First-principles data

When AuC2GaSc4 [P-6m2] is calculated with DFT-r2SCAN, the centroid of the occupied Ga 4p PDOS (E_F = 0) is -1.56 eV, the number of 2p electrons per carbon atom in filled states is 3.5 and the centroid of the occupied C 2p PDOS (E_F = 0) is -2.24 eV.
We ran DFT-r2SCAN on the 151Eu Mössbauer effect in Eu2O12S3 [R-3c] and found that its δ_IS (Eu, rel. to EuF3) is 1.0 mm/s.
We ran rSCAN on AuBaCdGe2 [I-4m2] (remark: doubtful: it includes the strain energy of another functional's geometry) and found that its heat of formation is -0.47 eV/atom.
When AgBaF4 [C2/c] is calculated with DFT-r2SCAN, the number of 4d electrons per silver atom in filled states is 9.3, the VBM-referenced center of mass of the occupied Ag 4d partial DOS is -2.80 eV, the number of 5p electrons per barium atom in filled states is 5.9, the VBM-referenced center of mass of the occupied Ba 5p partial DOS is -10.37 eV, the number of 2p electrons per fluorine atom in filled states is 5.7 and the VBM-referenced center of mass of the occupied F 2p partial DOS is -3.06 eV.
We ran PBEsol+SOC on GeMnNSc6 [F-43m] and found that its net magnetization is 0.34 μ_B/atom.
When IO9SmV2 [Pbcm] is calculated with DFT-r2SCAN, the heat of formation is -2.25 eV/atom.
When AgCoTe4 [P2/m] is calculated with DFT-HSE06, the DOS near E_F (about ±0.2 eV) is 0.277 states/eV per atom, the Voigt–Reuss–Hill shear modulus is 25.94 GPa, the Hill-averaged Young's modulus is 62.40 GPa, the Poisson's ratio (Voigt–Reuss–Hill average) is 0.203, the longitudinal wave velocity of the polycrystalline aggregate is 3.095 km/s and the polycrystalline transverse sound velocity is 1.890 km/s.
When NbTaW7 [Fmm2] is calculated with SCAN+rVV10 (remark: doubtful: it includes the strain energy of another functional's geometry), the excess enthalpy over a mechanical mixture of I4/mmm NbW8 and I4/mmm NbTa8 is -34.78 meV/atom.
We ran r²SCAN+U on GaIn2MnO6 [P1] and found that its shortest Ga–O distance is 1.89 Å, its shortest Mn–O distance is 1.91 Å and its shortest In–O distance is 2.09 Å.
We ran DFT-r2SCAN on Hf5VSb2 [I4/mcm] and found that its average volume per atom is 21.0 A^3/atom.
We ran r²SCAN+rVV10 with HSE06 band edges on a Fe_Mo center in 2H-MoS2 [P6_3/mmc] (in the growth that favours it most) and found that its formation energy (E_F = E_g/2) is 2.29 eV.
We ran DFT-r2SCAN on Ag2Nb4O11 [R-3c] and found that its number of 4d electrons per silver atom in filled states is 9.9, its VBM-referenced center of mass of the occupied Ag 4d partial DOS is -1.13 eV, its number of 4d electrons per niobium atom in filled states is 2.5, its VBM-referenced center of mass of the occupied Nb 4d partial DOS is -4.35 eV, its number of 2p electrons per oxygen atom in filled states is 4.9 and its VBM-referenced center of mass of the occupied O 2p partial DOS is -2.94 eV.
When a Cr_Al center in ordered AlSb0.125As0.875 [F-43m] (site 16e at 0.13 0.13 0.13) is calculated with r²SCAN with HSE06 band edges, the E(0/+) - E_VBM is 0.42 eV, the E_CBM - E(0/+) is 1.23 eV, the E(−/0) - E_VBM is 1.22 eV and the E_CBM - E(−/0) is 0.44 eV.
When Pd4GaSn [Pnma] is calculated with DFT-r2SCAN, the resistivity–mean free path product along the worst axis is 18.1 ×10⁻¹⁶ Ω m².
We ran r²SCAN+U on Br2F3Pu2 [C2/m] and found that its Br-site V_zz is 11.8 ×10²¹ V/m², its quadrupole asymmetry parameter for bromine is 0.19, its Br quadrupolar coupling magnitude is 88.0 MHz and its highest-frequency Br NQR line is 44.3 MHz.
When V6NiGe [Pm-3] is calculated with DFT-r2SCAN, the imaginary part of the interband dielectric function at 3 eV is 18 and the imaginary part of the interband dielectric function at 5 eV is 10.